At the r²SCAN level, the (001) surface plane of orthorhombic As1 Rh1 S1 (space group Pca2_1) (terminated by S over Rh and, on the other side, terminated by As over Rh) shows a mean surface energy of 1.30 J/m² and a mean tensile surface stress averaged over directions of 0.1 N/m.
At the r²SCAN level, substitutional Li on the Cu site in monoclinic Cu2 Sr2 Zn1 (space group C2/m) (1-in-14 replacement) shows a density of states within about 0.4 eV of the Fermi level of 0.517 states/eV per atom.
According to r²SCAN with HSE06 band edges, In on Hf's site in HfO2 (space group Pca21) (remark: further charges may be stable) has a transition level above valence band (0/-1) of 0.82 eV and a transition level below conduction band (0/-1) of 5.26 eV.
According to r²SCAN, tetragonal Co2 Mn1 (space group I4/mmm) has an absorption of a small sphere in water (400 to 700 nm) of 14 μm²/μm³ and an absorption of a small sphere in water (700 to 1350 nm) of 5.7 μm²/μm³.
According to PBEsol, orthorhombic Al1 Li2 Mn1 O4 (space group Pmn2_1) has a formation energy of -2.23 eV/atom.
According to HSE06, tetragonal Li1 P1 Se4 Zn1 (space group I-4) has a theoretical band gap of 2.60 eV.
According to PBE0, an interstitial H atom adjacent to a N vacancy defect in c-BN (remark: the atom fills the vacancy; v_N–H_i can rearrange into a lower defect; v_N can rearrange into a lower defect) has a binding energy (positive if they attract) (v_N(+1) + H_i(+1) → v_N–H_i(+2)) of 3.28 eV.
At the r²SCAN level, Cs7Au5O2 (space group Immm) shows a strongest infrared line of 504 cm-1, a strongest infrared line's intensity of 1148 km/mol, a total infrared intensity of 2353 km/mol and a highest polar longitudinal frequency of 531 cm-1.
At the r²SCAN+rVV10 with HSE06 band edges level, ML MoTe2 contacted by Pt3Sn(111) (remark: this method failed a lab check: a barrier's change between two contacts, against spectra) shows an electron barrier of 0.661 eV and a hole barrier of 0.715 eV.
According to r²SCAN, tetragonal Ag15 Mg1 (space group P4/mmm) (non-spin-polarized) has a theoretical band gap of 0.00 eV.
At the r²SCAN with HSE06 band edges level, an interstitial Li atom in beta-Y(BH4)3 shows a transition level above valence band (+1/0) of 5.27 eV and a transition level below conduction band (+1/0) of 0.62 eV.
At the r²SCAN+rVV10 level, monoclinic Cs1 Rb1 Se1 Si1 Te2 (space group C2/m) shows an energy above hull of 6 meV/atom, a cohesive energy of 3.29 eV/atom, a density of 4.05 g/cm³ and a formation energy with spin-orbit coupling of -0.930 eV/atom.
According to PBEsol, hexagonal Co4 Fe1 Pt1 (space group P6/mmm) has a bulk modulus of 233 GPa.
At the r²SCAN level, Li4ZrO4 (space group Cmcm) shows a density of 3.19 g/cm³, an energy above competing phases of 58 meV/atom and a cohesive energy of 5.18 eV/atom. Experimentally, Li4ZrO4 (monoclinic, Cc) has a density of 3.86 g/cm³.
At the r²SCAN+rVV10 with HSE06 band edges level, a hexagonal NbN(10-10)/tetragonal Cu2ZnSnSe4(100) Schottky contact (remark: this method failed a lab check: a barrier's change between two metals on one substrate) shows an electron barrier of 0.0746 eV and a hole barrier of 0.689 eV.
According to DD-RSH-CAM, rhombohedral Li3 S3 Te1 V1 (space group R3m) has a theoretical smallest direct gap of 4.051 eV.
At the r²SCAN level, trigonal Mg1 O6 Pt1 Te1 (space group P321) shows a lattice thermal conductivity along a at 300 K by the Boltzmann equation in r2SCAN of 26.01 W/(m K), a lattice thermal conductivity along b at 300 K by the Boltzmann equation in r2SCAN of 26.01 W/(m K), a lattice thermal conductivity along c at 300 K by the Boltzmann equation in r2SCAN of 24.96 W/(m K), a free path beyond which half of the heat is carried at 300 K by the Boltzmann equation in r2SCAN of 191.9 nm, a mean lattice thermal conductivity with one isotope of each element at 300 K by the Boltzmann equation in r2SCAN of 26.30 W/(m K) and a share of the heat-carrying phonons' scattering that is by four-phonon collisions at 300 K by the Boltzmann equation in r2SCAN of 1.8 %.
At the r²SCAN level, TiRh3Zn2 (space group Cmmm) shows a formation energy of -0.74 eV/atom.
At the r²SCAN level, the (001) surface plane of CrB-type ZrAl (terminated by ZrAl over ZrAl) shows a work function of 3.83 eV.
At the r²SCAN level, trigonal Mg1 O6 Ta1 Te1 (space group P-31c) shows a states at Fermi level with spin-orbit coupling of 0.07 per eV per atom.
At the r²SCAN level, hexagonal Cs3 F9 Ga2 (space group P6_3/mmc) shows a mean phonon frequency (Cs) of 64 cm-1, a mean phonon frequency (Ga) of 246 cm-1 and a mean phonon frequency (F) of 282 cm-1.
At the PET-MAD-S 1.6 (machine-learned potential) level, NbV7B8 (space group C2) (+3% biaxial strain in the (001) plane, other dimensions held) shows an energy relative to the unstrained cell of 31.58 meV/atom and a mean in-plane stress, positive in tension of 16.90 GPa.
According to r²SCAN and r²SCAN+rVV10, Hg3ZrSe2Cl6 (space group P21/c) has an electronic permittivity of 4.72, an ionic permittivity of 7.87, a refractive index of 2.17, a birefringence of 0.220, a reflectance below the gap of 0.137 and an electronic polarisability of 42.7 Å³ per formula unit.
According to r²SCAN with hybrid band edges, the 4H-SiC/a-Si2Tm2O7 interface (remark: a learned potential made the glass; 4f levels left out) has a hole barrier of 2.638 eV.